{"formula": "NdNi2In", "sg": "Pmma", "xc": "r2SCAN", "ε_1 at 633 nm": -2.1, "Im(ε) at 633 nm": 18}
{"formula": "Dy5S7", "sg": "C2/m", "xc": "r2SCAN", "ε_1 at 633 nm": 4.3, "Im(ε) at 633 nm": 1.3}
{"formula": "rhombohedral copper indium disulfide", "sg": "R3m, no. 160", "xc": "r2SCAN", "ε_1 at 633 nm": 7.4, "Im(ε) at 633 nm": 4.3}
{"formula": "hexagonal Ta2NiGa3", "sg": "P63/mmc, no. 194", "xc": "r2SCAN", "ε_1 at 633 nm": 8.7, "Im(ε) at 633 nm": 18}
{"formula": "orthorhombic Mg3RhGa", "sg": "Cmcm, no. 63", "xc": "r2SCAN", "ε_1 at 633 nm": -6.6, "Im(ε) at 633 nm": 21}
{"formula": "cubic Fe3Ni", "sg": "Pm-3n, no. 223", "xc": "r2SCAN", "ε_1 at 633 nm": -7.3, "Im(ε) at 633 nm": 25}
{"formula": "orthorhombic Ca2Zn3Si", "sg": "Fmmm, no. 69", "xc": "r2SCAN", "ε_1 at 633 nm": -5.8, "Im(ε) at 633 nm": 18}
{"formula": "tetragonal Ca2BiSb2", "sg": "P4/mbm, no. 127", "xc": "r2SCAN+rVV10", "ε_1 at 633 nm": -4.2, "Im(ε) at 633 nm": 19}
{"formula": "tetragonal EuCu2Si2", "sg": "I4/mmm, no. 139", "xc": "r2SCAN", "ε_1 at 633 nm": 0.07, "Im(ε) at 633 nm": 12}
{"formula": "monoclinic Sr2Cu2In3", "sg": "C2/m, no. 12", "xc": "r2SCAN", "ε_1 at 633 nm": -12, "Im(ε) at 633 nm": 17}
{"formula": "orthorhombic Ba2Ag5Al4Ge", "sg": "Amm2, no. 38", "xc": "r2SCAN", "ε_1 at 633 nm": -0.47, "Im(ε) at 633 nm": 23}
{"formula": "trigonal LaMgGaGe2", "sg": "P3m1, no. 156", "xc": "r2SCAN", "ε_1 at 633 nm": 10, "Im(ε) at 633 nm": 19}
{"formula": "rhombohedral Sc4MgRh2Zn", "sg": "R-3m, no. 166", "xc": "r2SCAN", "ε_1 at 633 nm": 1.6, "Im(ε) at 633 nm": 8.9}
{"formula": "orthorhombic TaFeNiPt", "sg": "Pmmm, no. 47", "xc": "r2SCAN", "ε_1 at 633 nm": 2.6, "Im(ε) at 633 nm": 33}
{"formula": "cubic ZrCoNiIn", "sg": "F-43m, no. 216", "xc": "r2SCAN", "ε_1 at 633 nm": -2.9, "Im(ε) at 633 nm": 27}
{"formula": "orthorhombic Sc6Ni5Ir", "sg": "Cmmm, no. 65", "xc": "r2SCAN", "ε_1 at 633 nm": -1.5, "Im(ε) at 633 nm": 7.0}